Calculated properties

compound & space group & functional & result & experiment \\
\hline
cubic perovskite PbTiO$_{3}$ & - & r2SCAN & shear modulus G 103 GPa; tensile modulus 263 GPa; Poisson ratio 0.27; calculated density 8.26 g/cm^3; bulk modulus B 193 GPa; universal anisotropy index A^U 0.02 & PbTiO3 (P4mm): Young's modulus 81 GPa (298 K), density 7.9 g/cm³ (single crystal); PbTiO3 (perovskite, P4mm): Poisson's ratio 0.2 (ceramic, approximate); PbTiO3 (tetragonal perovskite, P4mm): bulk modulus 88 GPa (single crystal, Brillouin light scattering) \\
YMnNiP2 & I-4m2 & r2SCAN & shear modulus G 64.2 GPa; tensile modulus 161 GPa; Poisson ratio 0.25; calculated density 5.92 g/cm^3; bulk modulus B 104 GPa; universal anisotropy index A^U 0.43 & - \\
NbNiAs & Pnma & r2SCAN & shear modulus G 78.9 GPa; tensile modulus 209 GPa; Poisson ratio 0.33; calculated density 8.87 g/cm^3; bulk modulus B 200 GPa; universal anisotropy index A^U 0.14 & - \\
ScSb2 & Pnma & r2SCAN & shear modulus G 36.7 GPa; tensile modulus 93.4 GPa; Poisson ratio 0.27; calculated density 6.47 g/cm^3; bulk modulus B 68.5 GPa; universal anisotropy index A^U 0.23 & - \\
Cu$_{3}$Ta$_{4}$O$_{12}$ & Im$\bar{3}$ & r2SCAN & shear modulus G 100 GPa; tensile modulus 262 GPa & - \\
Ti$_{3}$GaC & Pm$\bar{3}$m & r2SCAN & shear modulus G 105 GPa; tensile modulus 260 GPa & - \\
LiZnPS4 & I-4 & r2SCAN & shear modulus G 16.9 GPa; tensile modulus 43.4 GPa; Poisson ratio 0.29; calculated density 2.57 g/cm^3; bulk modulus B 33.6 GPa; universal anisotropy index A^U 1.2 & - \\
CaAl$_{2}$SiS$_{6}$ & P4/ncc & r2SCAN & shear modulus G 20 GPa; tensile modulus 49 GPa & - \\
Ru$_{2}$TiGe & P4/mmm & r²SCAN+rVV10 & shear modulus G 102 GPa; tensile modulus 269 GPa & - \\
Ag2BeSnS4 & I-42m & r²SCAN+rVV10 & shear modulus G 21 GPa; tensile modulus 57 GPa & - \\
Sc$_{4}$As$_{3}$Se & Cmmm & r2SCAN & shear modulus G 63 GPa; tensile modulus 154 GPa & - \\
aluminogermanate sodalite Na$_{4}$Al$_{3}$Ge$_{3}$O$_{12}$Br & - & r2SCAN & shear modulus G 25.0 GPa; tensile modulus 65.3 GPa; Poisson ratio 0.31; calculated density 2.93 g/cm^3; bulk modulus B 56.6 GPa; universal anisotropy index A^U 0.37 & - \\